Computed values

Formula, Symmetry, Theory, Remark, Result
Sr2IrNi2, Immm, PBEsol+DMFT, -, linear specific heat coefficient γ 14.055 mJ/(mol K²)
NaYbFeO3, C2/m, r2SCAN+U, -, energy above hull (E_hull) 37 meV atom⁻¹; density of states at the Fermi energy 0.35 per eV per atom; γ_band 4.98 mJ/(mol K²); mass per unit volume 6.98 g/cm^3; E_form (SOC) -2.411 eV per atom
RhCu8, I4/mmm, DFT (r2SCAN), -, energy above hull (E_hull) 7 meV atom⁻¹; cohesive energy of the solid 4.06 eV per atom; density of states at the Fermi energy 0.39 per eV per atom; γ_band 8.28 mJ/(mol K²); mass per unit volume 9.60 g/cm^3
Mg3Pd7P4, C2/m, DFT (r2SCAN), -, energy above hull (E_hull) 64 meV atom⁻¹; cohesive energy of the solid 3.98 eV per atom; density of states at the Fermi energy 0.42 per eV per atom; γ_band 14.0 mJ/(mol K²); mass per unit volume 7.16 g/cm^3
Ce2Pd2Pb, P4/mbm, DFT (r2SCAN), -, energy above hull (E_hull) 0.0 meV atom⁻¹; cohesive energy of the solid 4.63 eV per atom; density of states at the Fermi energy 0.77 per eV per atom; γ_band 9.10 mJ/(mol K²); mass per unit volume 9.54 g/cm^3
SrGeO3, P-1, "a learned potential, harmonic, on a structure that the potential relaxed and DFT didn't", -, edge ratio ν_high/ν_low of the lowest-lying vibrational band gap predicted by an ML potential (1 for a gapless spectrum) 1.04; EZP (ML potential) 67.0 meV atom⁻¹; harmonic lattice entropy at 298 K from ML force field phonons 109.5 J/(mol K)
MoFeAl2, P4/mmm, DFT (r2SCAN), -, energy above hull (E_hull) 135 meV atom⁻¹; cohesive energy of the solid 4.53 eV per atom; density of states at the Fermi energy 0.28 per eV per atom; γ_band 2.68 mJ/(mol K²); mass per unit volume 6.14 g/cm^3
Y2MgZn2, P4/mbm, DFT (r2SCAN), -, energy above hull (E_hull) 5 meV atom⁻¹; cohesive energy of the solid 2.92 eV per atom; density of states at the Fermi energy 0.65 per eV per atom; γ_band 7.65 mJ/(mol K²); mass per unit volume 4.75 g/cm^3
LiTlSbBr6, P312, r2SCAN+rVV10, -, energy above hull (E_hull) 57 meV atom⁻¹; cohesive energy of the solid 2.61 eV per atom; density of states at the Fermi energy 0.61 per eV per atom; γ_band 12.87 mJ/(mol K²); mass per unit volume 4.67 g/cm^3; E_form (SOC) -0.845 eV per atom
Hf2PtAu6, C2/m, DFT (r2SCAN), -, energy above hull (E_hull) 100 meV atom⁻¹; cohesive energy of the solid 4.80 eV per atom; density of states at the Fermi energy 0.36 per eV per atom; γ_band 7.65 mJ/(mol K²); mass per unit volume 17.91 g/cm^3; E_form (SOC) -0.485 eV per atom
WMoRu5Ag, Amm2, PBEsol+DMFT, -, linear specific heat coefficient γ 17.328 mJ/(mol K²)
CaLa3Ru, Cm, DFT (r2SCAN), -, energy above hull (E_hull) 42 meV atom⁻¹; cohesive energy of the solid 4.21 eV per atom; density of states at the Fermi energy 0.89 per eV per atom; γ_band 10.55 mJ/(mol K²); mass per unit volume 5.09 g/cm^3
AuSn4 with 1/4 of the Au sublattice occupied by Pt and 8/16 of the Sn sublattice by Sb, -, DFT (r2SCAN), it fails the test of stability, volumetric change from elements to compound 1.67 %; formation energy (E_form) -0.0698 eV/atom; energy with respect to the most stable combination of other phases 0.094 eV/atom
VCoGe, P4_2/mmc, PBEsol+DMFT, -, linear specific heat coefficient γ 6.726 mJ/(mol K²)
amorphous Nb69Ti31 oxide, -, r2SCAN+rVV10, a learned potential made the glass, S_vib at T = 300 K 2.26 k_B per atom; E_ZPE 72.4 meV atom⁻¹
Sc5MgRu4, P4/mmm, DFT (r2SCAN), -, energy above hull (E_hull) 1 meV atom⁻¹; cohesive energy of the solid 5.22 eV per atom; density of states at the Fermi energy 0.53 per eV per atom; γ_band 12.4 mJ/(mol K²); mass per unit volume 6.08 g/cm^3